When Ti₁₀Cu₇S₂₀ in #8 is calculated with r2SCAN, the energy above the convex hull is 51 meV atom⁻¹, the cohesive energy E_c is 4.83 eV atom⁻¹, the DOS at E_F is 0.44 per eV per atom, the γ_bare is 38.5 mJ/(mol K²) and the crystal density is 4.02 g/cm³. In the lab, Cu0.70TiS2 (alloy, AgCrSe2 (h.t.) type, R-3m) shows a density of 4.04 g/cm³. When Pd₁₂Ni₃Cr in #123 is calculated with r2SCAN, the energy above the convex hull is 48 meV atom⁻¹, the cohesive energy E_c is 4.17 eV atom⁻¹, the DOS at E_F is 1.31 per eV per atom, the γ_bare is 49.3 mJ/(mol K²) and the crystal density is 11.01 g/cm³. When GaInPt in #189 is calculated with r2SCAN, the energy above the convex hull is 121 meV atom⁻¹, the cohesive energy E_c is 4.14 eV atom⁻¹, the DOS at E_F is 0.40 per eV per atom, the γ_bare is 2.82 mJ/(mol K²), the crystal density is 11.67 g/cm³ and the DFT+SOC formation energy is -0.480 eV atom⁻¹. We ran r2SCAN on ZnRbCs₂F₆ in #225 and found that its energy above the convex hull is 0.0 meV atom⁻¹, its cohesive energy E_c is 3.51 eV atom⁻¹, its DOS at E_F is 0.65 per eV per atom, its γ_bare is 15.3 mJ/(mol K²) and its crystal density is 4.58 g/cm³. We ran r2SCAN on CaCu2Zn in P63/mmc and found that its energy above the convex hull is 15 meV atom⁻¹, its cohesive energy E_c is 3.01 eV atom⁻¹, its DOS at E_F is 0.41 per eV per atom, its γ_bare is 3.88 mJ/(mol K²) and its crystal density is 5.17 g/cm³. When NiTi₂ in #227 is calculated with r2SCAN, the energy above the convex hull is 0.0 meV atom⁻¹, the cohesive energy E_c is 4.95 eV atom⁻¹, the DOS at E_F is 1.07 per eV per atom, the γ_bare is 7.56 mJ/(mol K²) and the crystal density is 5.78 g/cm³. We ran r2SCAN on Cu8Se5S in F-43m and found that its energy above the convex hull is 83 meV atom⁻¹, its cohesive energy E_c is 3.47 eV atom⁻¹, its DOS at E_F is 0.21 per eV per atom, its γ_bare is 7.0 mJ/(mol K²) and its crystal density is 6.06 g/cm³. When SnInAu₄Sb₂ in #139 is calculated with r2SCAN, the energy above the convex hull is 39 meV atom⁻¹, the cohesive energy E_c is 3.15 eV atom⁻¹, the DOS at E_F is 0.40 per eV per atom, the γ_bare is 7.44 mJ/(mol K²), the crystal density is 11.38 g/cm³ and the DFT+SOC formation energy is -0.089 eV atom⁻¹. We ran r2SCAN on AlPtNiSc in #216 and found that its energy above the convex hull is 67 meV atom⁻¹, its cohesive energy E_c is 5.42 eV atom⁻¹, its DOS at E_F is 0.34 per eV per atom, its γ_bare is 3.24 mJ/(mol K²), its crystal density is 9.10 g/cm³ and its DFT+SOC formation energy is -0.922 eV atom⁻¹. We ran r2SCAN on BaMg2IrGe in P4/mmm and found that its energy above the convex hull is 115 meV atom⁻¹, its cohesive energy E_c is 3.72 eV atom⁻¹, its DOS at E_F is 0.42 per eV per atom, its γ_bare is 5.00 mJ/(mol K²), its crystal density is 6.07 g/cm³ and its DFT+SOC formation energy is -0.424 eV atom⁻¹. When Ru₂ScGe₂ in #139 is calculated with r2SCAN, the energy above the convex hull is 75 meV atom⁻¹, the cohesive energy E_c is 5.42 eV atom⁻¹, the DOS at E_F is 0.51 per eV per atom, the γ_bare is 6.05 mJ/(mol K²) and the crystal density is 7.74 g/cm³. When Ni₂Ti₅ in #15 is calculated with r2SCAN, the energy above the convex hull is 59 meV atom⁻¹, the cohesive energy E_c is 4.86 eV atom⁻¹, the DOS at E_F is 0.78 per eV per atom, the γ_bare is 12.81 mJ/(mol K²) and the crystal density is 5.54 g/cm³.